Computed values

OFR2 gives cubic VWNbRu (F-43m, cubic) a DOS near E$_F$ (about ±0.2 eV) of 0.648 states/eV per atom.